Crystal & Symmetry & System & Functional & Remark & Result & lab value \\
\hline
ZnIn$_{2}$SnN$_{4}$ & I$\bar{4}$ & - & PBEsol on HSE06 bands with spin–orbit coupling & - & mean mobility of electrons over crystal directions at 300 K 3813 cm² V⁻¹ s⁻¹; in-plane (basal) electron mobility at 300 K 3851 cm² V⁻¹ s⁻¹; electron mobility along the c axis at 300 K 3737 cm² V⁻¹ s⁻¹; directionally averaged hole mobility at 300 K 64.29 cm² V⁻¹ s⁻¹; hole mobility perpendicular to the c axis at 300 K 64.17 cm² V⁻¹ s⁻¹; mobility of holes in the c direction at 300 K 64.53 cm² V⁻¹ s⁻¹ & - \\
3R-MoTe2 & R3m & +1.5% biaxial strain in the (0001) plane & PBEsol on HSE06 bands with spin–orbit coupling & doubtful & mean mobility of electrons over crystal directions at 300 K 111.5 cm² V⁻¹ s⁻¹; electron mobility at 300 K averaged over directions in the strained plane 166.7 cm² V⁻¹ s⁻¹; μ$_{e}$,⊥(300 K) along the strain-plane normal 1.076 cm² V⁻¹ s⁻¹; hole mobility μ$_{⊥}$ at 300 K (perpendicular to the strain plane) 28.83 cm² V⁻¹ s⁻¹ & - \\
GeAlSbSe & P3m1 & - & PBEsol on HSE06 bands with spin–orbit coupling & - & mean mobility of electrons over crystal directions at 300 K 809.1 cm² V⁻¹ s⁻¹; in-plane (basal) electron mobility at 300 K 786.5 cm² V⁻¹ s⁻¹; electron mobility along the c axis at 300 K 854.5 cm² V⁻¹ s⁻¹; directionally averaged hole mobility at 300 K 346.8 cm² V⁻¹ s⁻¹; hole mobility perpendicular to the c axis at 300 K 518.5 cm² V⁻¹ s⁻¹; mobility of holes in the c direction at 300 K 3.352 cm² V⁻¹ s⁻¹ & - \\
Zr$_{2}$N$_{2}$O & I4/mmm & - & PBEsol on HSE06 bands with spin–orbit coupling & - & mean mobility of electrons over crystal directions at 300 K 189.3 cm² V⁻¹ s⁻¹; in-plane (basal) electron mobility at 300 K 283.0 cm² V⁻¹ s⁻¹; electron mobility along the c axis at 300 K 1.965 cm² V⁻¹ s⁻¹; directionally averaged hole mobility at 300 K 72.18 cm² V⁻¹ s⁻¹; hole mobility perpendicular to the c axis at 300 K 107.9 cm² V⁻¹ s⁻¹; mobility of holes in the c direction at 300 K 0.818 cm² V⁻¹ s⁻¹ & - \\
AlBN2 & P-4m2 & at 5 GPa & PBEsol on HSE06 bands with spin–orbit coupling & - & mean mobility of electrons over crystal directions at 300 K 704.9 cm² V⁻¹ s⁻¹; in-plane (basal) electron mobility at 300 K 825.2 cm² V⁻¹ s⁻¹; electron mobility along the c axis at 300 K 464.3 cm² V⁻¹ s⁻¹; directionally averaged hole mobility at 300 K 96.64 cm² V⁻¹ s⁻¹; hole mobility perpendicular to the c axis at 300 K 109.8 cm² V⁻¹ s⁻¹; mobility of holes in the c direction at 300 K 70.23 cm² V⁻¹ s⁻¹ & - \\
AlP & P42/mnm & +1% biaxial strain in the (100) plane & PBEsol on HSE06 bands with spin–orbit coupling & - & mean mobility of electrons over crystal directions at 300 K 315.4 cm² V⁻¹ s⁻¹; electron mobility at 300 K averaged over directions in the strained plane 405.2 cm² V⁻¹ s⁻¹; μ$_{e}$,⊥(300 K) along the strain-plane normal 135.8 cm² V⁻¹ s⁻¹; directionally averaged hole mobility at 300 K 107.7 cm² V⁻¹ s⁻¹; mean in-plane hole mobility at 300 K (plane of strain) 100.0 cm² V⁻¹ s⁻¹; hole mobility μ$_{⊥}$ at 300 K (perpendicular to the strain plane) 122.9 cm² V⁻¹ s⁻¹ & unstrained AlP (zincblende, F-43m): electron mobility = 80 cm²/(V s) (300 K, intrinsic) \\